Ge7Si9 (Pm), electrons by r²SCAN + spin-orbit coupling (remark: The undoped crystal's own electrons and holes change the coefficient by 10 μV/K or more up to 10¹⁸ per cm³ at 600 K and up to 10¹⁹ at 900 K, and the second set's often at heavier doping and lower temperature too. Those values hang on the gap, and on giving electrons and holes the same relaxation time. r2SCAN usually makes a gap too narrow. HSE06 gives these bands a gap of 0.95 eV) => thermopower S with 1e+18 carriers/cm³ at 600 K -558 μV/K, thermopower S with 1e+19 carriers/cm³ at 600 K -377 μV/K, thermopower S with 1e+20 carriers/cm³ at 600 K -195 μV/K, thermopower S with 1e+21 carriers/cm³ at 600 K -75 μV/K
Ba2MgP2 (Ibam), holes by HSE06 + spin-orbit coupling => thermopower S with 1e+18 carriers/cm³ at 600 K 590 μV/K, thermopower S with 1e+19 carriers/cm³ at 600 K 396 μV/K, thermopower S with 1e+20 carriers/cm³ at 600 K 229 μV/K, thermopower S with 1e+21 carriers/cm³ at 600 K 103 μV/K
M-YTaO4 (C2/c), holes by HSE06 + spin-orbit coupling => thermopower S with 1e+18 carriers/cm³ at 600 K 725 μV/K, thermopower S with 1e+19 carriers/cm³ at 600 K 527 μV/K, thermopower S with 1e+20 carriers/cm³ at 600 K 331 μV/K, thermopower S with 1e+21 carriers/cm³ at 600 K 156 μV/K
SrMgB2O5 (P21/c), holes by HSE06 + spin-orbit coupling (remark: The holes are so heavy that they may hop rather than move in bands, which the calculation assumes) => thermopower S with 1e+18 carriers/cm³ at 600 K 774 μV/K, thermopower S with 1e+19 carriers/cm³ at 600 K 575 μV/K, thermopower S with 1e+20 carriers/cm³ at 600 K 377 μV/K, thermopower S with 1e+21 carriers/cm³ at 600 K 183 μV/K